| formula | symmetry | case | theory | remark | result |
|---|---|---|---|---|---|
| Ag2Rh3Sr8 | Cmmm, #65 | - | r²SCAN | - | plasma frequency 1.86 eV; rms band velocity at the Fermi level 3.30 ×10⁵ m/s; product of electrical resistivity ρ and carrier mean free path λ 50.2 ×10⁻¹⁶ Ω m²; min. plasma freq. 1.64 eV; maximum plasma energy ħω_p 2.03 eV; ρλ along the most favorable axis 43.0 ×10⁻¹⁶ Ω m² |
| C16H16ClNO3 | P21 | - | r2SCAN+rVV10 | - | electron DOS mass m_de 12 mₑ; effective density of states in the conduction band at room temperature 1e+21 cm⁻³; spacing of the two lowest CBs 0.00 eV; hole mass 6.2 mₑ; hole DOS effective mass 6.4 mₑ; effective density of states in the valence band at room temperature 4.1e+20 cm⁻³ |
| Ta2Ca2O7 | Fd-3m, #227 | face: (1 1 0) | a search for surface states (r2SCAN) | a learned potential puts a cut that couldn't be used 0.35 J/m² lower | calculated total in-gap energy width of surface states 2.75 eV; calculated in-gap extent of occupied surface states above the bulk VBM 0.00 eV; calculated extension of empty surface states into the gap from the conduction band edge 2.75 eV |
| ZnRu4Ti3(10-11) | R-3m, #166 | outermost layer half a layer of Zn, subsurface Ru | r²SCAN | - | average surface stress (f_xx + f_yy)/2 (positive in tension) 2.2 N/m |
| BaSrMgSbP | Cmc21 | - | r²SCAN | - | refractive index n_a (E ∥ a) 2.833; index of refraction for b-polarized light 2.806; refractive index for light polarized along the c axis 2.853 |
| AuRu5Y6 | Immm, #71 | - | r²SCAN | - | DOS(E_F) (with SOC) 0.51 per eV per atom |
| FeSbP4O14 | Pna2_1, #33 | - | r2SCAN+U | - | total magnetic moment per atom 0.00 μB/atom |
| Ni3MgB2 | P6_422, #181 | - | r²SCAN | - | mean Bader atomic volume of magnesium 5.4 Å^3; mean Bader atomic volume of nickel 12.3 Å^3; mean Bader atomic volume of boron 8.2 Å^3 |
| CrSAt | Pmmn | - | r2SCAN+rVV10 | - | convex hull distance ΔE_hull 23 meV atom⁻¹; crystallographic density D_x 6.09 g cm⁻³; SOC-corrected formation energy -0.700 eV per atom |
| MgF2(110)/Zn2SnO4(100) [spinel (110)] heterostructure, lattice match 2 | - | - | r2SCAN+rVV10 with HSE06 band edges | - | hole barrier from MgF2 into Zn2SnO4 -3.86 eV; electron barrier from Zn2SnO4 into MgF2 2.96 eV |
| ZrNbC2 | R3m | - | TM | - | ΔE_f -0.57 eV per atom |
| ErOCl | R-3m | - | HSE | 4f levels left out | calculated energy band gap 5.93 eV |
| InScZnSe4 | Imma, #74 | - | r2SCAN+rVV10 | - | ΔE_f -1.16 eV per atom |
| Ba3CmSe7 | Imm2 | - | r2SCAN+rVV10 | - | per-atom electron population of the occupied Ba(5p) states 6.0; centre of gravity of the occupied Ba 5p states with respect to the Fermi energy -12.25 eV; Cm 6d orbital occupancy per atom 2.0; Cm 5f orbital occupancy per atom 7.1; centroid of the occupied Cm 5f PDOS (E_F = 0) -2.44 eV; per-atom electron population of the occupied Se(4p) states 4.8 |
| ordered Pt2CuIn0.5Ga0.5 | I4/mmm, #139 | - | GGA-PBEsol | - | reflectance (589 nm) 58.87 %; n(589 nm) 2.720; extinction coefficient at 589 nm 3.551; extinction coefficient at 193 nm 1.940 |
| TiRuRhGa | F-43m | electrons | r2SCAN+SOC | The undoped crystal's own electrons and holes change the coefficient by 10 μV/K or more up to 10²¹ per cm³ at 300 K, up to 10²¹ at 600 K and up to 10²¹ at 900 K, and the second set's often at heavier doping and lower temperature too. Those values hang on the overlap, and on giving electrons and holes the same relaxation time. HSE06 gives these bands a gap of 0.09 eV | thermoelectric power at 600 K and a carrier density of 1e+18 cm⁻³ -25 μV/K; thermoelectric power at 600 K and a carrier density of 1e+19 cm⁻³ -27 μV/K; thermoelectric power at 600 K and a carrier density of 1e+20 cm⁻³ -44 μV/K; thermoelectric power at 600 K and a carrier density of 1e+21 cm⁻³ -78 μV/K |